r²SCAN run on AgPN2 (I-42d), at 300 kelvin finished: lattice thermal conductivity (a) = 16 W/(m K), lattice thermal conductivity (b) = 16 W/(m K), lattice thermal conductivity (c) = 15 W/(m K)
r²SCAN run on B-Ta2O5 (C2/c), at 600 K finished: lattice thermal conductivity (a) = 3.6 W/(m K), lattice thermal conductivity (b) = 4.8 W/(m K), lattice thermal conductivity (c) = 5.7 W/(m K)
r²SCAN run on Cu4TiS4 (I-42m), at 600 kelvin finished: lattice thermal conductivity (a) = 1.8 W/(m K), lattice thermal conductivity (b) = 1.8 W/(m K), lattice thermal conductivity (c) = 1.4 W/(m K)
r²SCAN run on Ag2AlBO4 (I-4), at 300 kelvin finished: lattice thermal conductivity (a) = 2.9 W/(m K), lattice thermal conductivity (b) = 2.9 W/(m K), lattice thermal conductivity (c) = 2.5 W/(m K)
r²SCAN run on Zn2ScSbO6 (R3), at 300 K finished: lattice thermal conductivity (a) = 4.7 W/(m K), lattice thermal conductivity (b) = 4.7 W/(m K), lattice thermal conductivity (c) = 4.5 W/(m K)
r2SCAN+rVV10 run on CsSmCdTe3 (Cmcm), at 300 kelvin finished: lattice thermal conductivity = 0.94 W/(m K), isotopically pure lattice thermal conductivity = 0.95 W/(m K), lattice thermal conductivity in 100 nm grains = 0.77 W/(m K), lattice thermal diffusivity = 0.87 mm²/s, isochoric heat capacity = 1.08 MJ/(m³ K), heat capacity weighted anharmonic linewidth percent of frequency = 2.3
r2SCAN+U run on perovskite SmCrO3, at 600 kelvin finished: lattice thermal conductivity = 4.5 W/(m K), isotopically pure lattice thermal conductivity = 4.6 W/(m K), lattice thermal conductivity in 100 nm grains = 3.1 W/(m K), lattice thermal diffusivity = 1.3 mm²/s, isochoric heat capacity = 3.40 MJ/(m³ K), heat capacity weighted anharmonic linewidth percent of frequency = 3.3
r²SCAN run on D019 Mn3Ga (P63/mmc), at 600 K (remark: metallic, and in good metals electrons carry most of the heat; the lattice part leaves out scattering by electrons, so may be too high) finished: lattice thermal conductivity = 5.8 W/(m K), isotopically pure lattice thermal conductivity = 5.8 W/(m K), lattice thermal conductivity in 100 nm grains = 5.2 W/(m K), lattice thermal diffusivity = 2.1 mm²/s, isochoric heat capacity = 2.81 MJ/(m³ K), heat capacity weighted anharmonic linewidth percent of frequency = 1.7
r²SCAN run on HoNbO4 (C2/c), at 600 K finished: lattice thermal conductivity = 2.8 W/(m K), isotopically pure lattice thermal conductivity = 2.8 W/(m K), lattice thermal conductivity in 100 nm grains = 2.4 W/(m K), lattice thermal diffusivity = 0.87 mm²/s, isochoric heat capacity = 3.15 MJ/(m³ K), heat capacity weighted anharmonic linewidth percent of frequency = 5.1
r²SCAN run on GdVO4 (P4/nbm), at 600 kelvin finished: lattice thermal conductivity (a) = 3.4 W/(m K), lattice thermal conductivity (b) = 3.4 W/(m K), lattice thermal conductivity (c) = 3.9 W/(m K)
r²SCAN run on Ca2CdTeO6 (P21/c), at 300 kelvin finished: lattice thermal conductivity = 2.4 W/(m K), isotopically pure lattice thermal conductivity = 2.5 W/(m K), lattice thermal conductivity in 100 nm grains = 2.0 W/(m K), lattice thermal diffusivity = 0.96 mm²/s, isochoric heat capacity = 2.55 MJ/(m³ K), heat capacity weighted anharmonic linewidth percent of frequency = 3.7
r²SCAN run on Nd4N2Se3 (C2/c), at 600 K finished: lattice thermal conductivity (a) = 1.0 W/(m K), lattice thermal conductivity (b) = 1.1 W/(m K), lattice thermal conductivity (c) = 1.1 W/(m K)
r²SCAN run on YMgCrS4 (Imma), at 300 kelvin finished: lattice thermal conductivity = 8.8 W/(m K), isotopically pure lattice thermal conductivity = 8.8 W/(m K), lattice thermal conductivity in 100 nm grains = 4.4 W/(m K), lattice thermal diffusivity = 5.1 mm²/s, isochoric heat capacity = 1.71 MJ/(m³ K), heat capacity weighted anharmonic linewidth percent of frequency = 1.0
r2SCAN+rVV10 run on GeTe (Pnma), at 300 kelvin finished: lattice thermal conductivity = 3.2 W/(m K), isotopically pure lattice thermal conductivity = 3.4 W/(m K), lattice thermal conductivity in 100 nm grains = 2.5 W/(m K), lattice thermal diffusivity = 2.3 mm²/s, isochoric heat capacity = 1.42 MJ/(m³ K), heat capacity weighted anharmonic linewidth percent of frequency = 1.1; vs observed: GeTe (R3m): thermal conductivity 2.04 W/(m K) (lattice part)
r2SCAN+rVV10 run on MnCr2Se6 (C2/m), at 600 K (remark: metallic, and in good metals electrons carry most of the heat; the lattice part leaves out scattering by electrons, so may be too high) finished: lattice thermal conductivity (a) = 1.6 W/(m K), lattice thermal conductivity (b) = 4.8 W/(m K), lattice thermal conductivity (c) = 2.4 W/(m K)
r²SCAN run on Ba3Al10GeO20 (C2/m), at 300 K finished: lattice thermal conductivity (a) = 4.9 W/(m K), lattice thermal conductivity (b) = 3.9 W/(m K), lattice thermal conductivity (c) = 5.8 W/(m K)
r²SCAN run on BeSnAsP (Cc), at 300 kelvin finished: lattice thermal conductivity (a) = 27 W/(m K), lattice thermal conductivity (b) = 28 W/(m K), lattice thermal conductivity (c) = 27 W/(m K)
r²SCAN run on CuGaRhO4 (P4122), at 300 kelvin finished: lattice thermal conductivity (a) = 5.0 W/(m K), lattice thermal conductivity (b) = 5.0 W/(m K), lattice thermal conductivity (c) = 4.7 W/(m K)
r²SCAN run on Y3CuSiSe7 (P63), at 600 K finished: lattice thermal conductivity = 0.83 W/(m K), isotopically pure lattice thermal conductivity = 0.84 W/(m K), lattice thermal conductivity in 100 nm grains = 0.75 W/(m K), lattice thermal diffusivity = 0.47 mm²/s, isochoric heat capacity = 1.76 MJ/(m³ K), heat capacity weighted anharmonic linewidth percent of frequency = 6.0
r2SCAN+U run on Ba3Nb2VO9 (P-3m1), at 600 K finished: lattice thermal conductivity (a) = 3.7 W/(m K), lattice thermal conductivity (b) = 3.7 W/(m K), lattice thermal conductivity (c) = 3.6 W/(m K)
r²SCAN run on ScNbPd2Sn2 (Pmn21), at 600 K finished: lattice thermal conductivity = 5.0 W/(m K), isotopically pure lattice thermal conductivity = 5.1 W/(m K), lattice thermal conductivity in 100 nm grains = 3.2 W/(m K), lattice thermal diffusivity = 2.5 mm²/s, isochoric heat capacity = 1.98 MJ/(m³ K), heat capacity weighted anharmonic linewidth percent of frequency = 1.2
r²SCAN run on Al3O4F (Cc), at 300 kelvin finished: lattice thermal conductivity (a) = 11 W/(m K), lattice thermal conductivity (b) = 13 W/(m K), lattice thermal conductivity (c) = 14 W/(m K)
r²SCAN run on Al4CON2 (I-42m), at 600 kelvin finished: lattice thermal conductivity = 37 W/(m K), isotopically pure lattice thermal conductivity = 37 W/(m K), lattice thermal conductivity in 100 nm grains = 26 W/(m K), lattice thermal diffusivity = 11 mm²/s, isochoric heat capacity = 3.36 MJ/(m³ K), heat capacity weighted anharmonic linewidth percent of frequency = 0.86
r²SCAN run on raspite (PbWO4) (P21/c), at 600 kelvin finished: lattice thermal conductivity = 0.90 W/(m K), isotopically pure lattice thermal conductivity = 0.90 W/(m K), lattice thermal conductivity in 100 nm grains = 0.87 W/(m K), lattice thermal diffusivity = 0.36 mm²/s, isochoric heat capacity = 2.53 MJ/(m³ K), heat capacity weighted anharmonic linewidth percent of frequency = 7.9
r2SCAN+rVV10 run on Cs3Sr2UTe6 (C2/m), at 300 kelvin finished: lattice thermal conductivity (a) = 1.3 W/(m K), lattice thermal conductivity (b) = 1.1 W/(m K), lattice thermal conductivity (c) = 1.2 W/(m K)
r²SCAN run on CuInCr4S8 (F-43m), at 600 kelvin finished: lattice thermal conductivity = 5.7 W/(m K), isotopically pure lattice thermal conductivity = 5.7 W/(m K), lattice thermal conductivity in 100 nm grains = 3.2 W/(m K), lattice thermal diffusivity = 2.6 mm²/s, isochoric heat capacity = 2.20 MJ/(m³ K), heat capacity weighted anharmonic linewidth percent of frequency = 1.9
r²SCAN run on Ba4RhSbO8 (Cmmm), at 300 kelvin finished: lattice thermal conductivity (a) = 4.5 W/(m K), lattice thermal conductivity (b) = 2.8 W/(m K), lattice thermal conductivity (c) = 4.2 W/(m K)
r²SCAN run on NaTm(SO4)2 (P21/m), at 300 kelvin finished: lattice thermal conductivity = 1.7 W/(m K), isotopically pure lattice thermal conductivity = 1.7 W/(m K), lattice thermal conductivity in 100 nm grains = 1.4 W/(m K), lattice thermal diffusivity = 0.77 mm²/s, isochoric heat capacity = 2.20 MJ/(m³ K), heat capacity weighted anharmonic linewidth percent of frequency = 4.2
r²SCAN run on δ1-MoN, at 300 kelvin (remark: metallic, and in good metals electrons carry most of the heat; the lattice part leaves out scattering by electrons, so may be too high) finished: lattice thermal conductivity = 15 W/(m K), isotopically pure lattice thermal conductivity = 17 W/(m K), lattice thermal conductivity in 100 nm grains = 11 W/(m K), lattice thermal diffusivity = 4.7 mm²/s, isochoric heat capacity = 3.30 MJ/(m³ K), heat capacity weighted anharmonic linewidth percent of frequency = 3.0; vs observed: MoN (phase not stated): thermal conductivity 16 W/(m K) (ceramic, 298 K, pressed and sintered)
r²SCAN run on Pa6NpN12 (R-3), at 300 kelvin finished: lattice thermal conductivity = 9.2 W/(m K), isotopically pure lattice thermal conductivity = 9.2 W/(m K), lattice thermal conductivity in 100 nm grains = 5.3 W/(m K), lattice thermal diffusivity = 4.0 mm²/s, isochoric heat capacity = 2.28 MJ/(m³ K), heat capacity weighted anharmonic linewidth percent of frequency = 1.5
r²SCAN run on Be2Si2As3P (C2), at 300 kelvin finished: lattice thermal conductivity (a) = 93 W/(m K), lattice thermal conductivity (b) = 91 W/(m K), lattice thermal conductivity (c) = 89 W/(m K)
r2SCAN+U run on Mn2ScInO6 (R3), at 300 kelvin finished: lattice thermal conductivity = 8.3 W/(m K), isotopically pure lattice thermal conductivity = 8.3 W/(m K), lattice thermal conductivity in 100 nm grains = 4.9 W/(m K), lattice thermal diffusivity = 2.9 mm²/s, isochoric heat capacity = 2.89 MJ/(m³ K), heat capacity weighted anharmonic linewidth percent of frequency = 1.6